Calculated properties

At the r2SCAN+rVV10 level, PTeSe glass (atomic ratio P:Te:Se = 10:30:60) (remark: a learned potential made the glass) shows a specific mass of 4.65 g/cm^3.
At the r2SCAN level, Ni–W–Ir–B glass (50 at.% Ni, 24 at.% W, 14 at.% Ir and 12 at.% B) (remark: a learned potential made the glass) shows a specific mass of 14.1 g/cm^3.
At the r2SCAN+rVV10 level, Ga3ITe3 (space group No. 62) shows a C44 of 10.6 GPa, a C55 of 11.1 GPa and a C66 of 10.7 GPa.
According to r2SCAN, MnPd9V2 (space group No. 123) has a density of states at the Fermi level of 0.71 per eV per atom.
According to HSE06, the GaPd2Pt3(0 1 0) surface (space group No. 12) (8.4 Å film) has an E_vac − E_F of 5.0 eV.
According to r2SCAN, AgBiO6Y2 (space group No. 146) has a shear modulus of 39.4 GPa, an E of 104 GPa, a lateral contraction ratio ν of 0.33, a volumetric mass density of 6.63 g/cm^3, a bulk modulus of elasticity of 92.8 GPa and a universal anisotropy index A^U of 0.34.
According to LDA, the GeMoZr(1 0 0) surface (space group No. 62) (14.0 Å film) (remark: doubtful: it includes the strain energy of another functional's geometry) has a surface energy γ of 2.9 J m-2.
According to r2SCAN+U+rVV10, TlYCrBr6 (space group C2) has an effective DOS N_v (T = 300 K) of 3.1e+20 per cm³, a splitting between the top valence band and the next same-spin band of 0.81 eV and an energy offset to the valence-band maximum of the other spin channel of 1.12 eV.
At the r2SCAN shifted to the HSE06 gap level, AgGe2HfO7 (space group No. 5) shows a calculated absorption threshold measured from the band-gap energy of 0.14 eV, a direct absorption edge (α = 10 μm⁻¹) of 2.21 eV, a direct optical absorption coefficient α at λ = 589 nm of 0.00 per μm and a maximum theoretical PV efficiency for a 0.5-micrometer-thick absorber (direct absorption only) of 16.8 %.
According to r2SCAN, the (11-20) surface of Ba2CdZnO2S2 (space group P3m1) (10.2 Å film) has a surface ionization potential (IP) of 4.6 eV.
According to r2SCAN+rVV10, I6NaRb2Tl3 (space group No. 12) has a mean energy of the filled iodine 5p states measured from the valence band edge of -1.19 eV.
According to r2SCAN+U, Mn3Nb(PO4)4 (space group P1) has a C11 of 94.6 GPa, a C12 of 5.3 GPa, a C13 of 31.1 GPa, a C22 of 133 GPa, a C23 of 0.3 GPa and a C33 of 101 GPa.
According to r2SCAN, hole self-trapping in As2O6Sr (space group No. 162) has a polaron stabilization energy of 0.89 eV, a height of the level above the top of the valence band of 2.20 eV, a distortion energy E_dist of 1.31 eV and a hopping barrier of 0.22 eV.
According to r2SCAN shifted to the HSE06 gap, MoO5Sr2 (space group No. 1) has a n(589 nm) at 28° from the b axis of 1.95, a refractive index at 589 nm for light polarized at 28° to a of 1.97 and a n(589 nm) nearly ⊥ ab of 2.00.
According to r2SCAN, CaMgPt2 (space group Pmmm) has a colour parameter L* of 86, a redness (a*) of 0.00, a colour coordinate b* of 6 and a chroma in the CIE L*a*b* colour space of 6.
At the r2SCAN level, InIr5Nb4 (space group No. 123) shows a Fermi-level DOS including spin-orbit effects of 0.71 per eV per atom.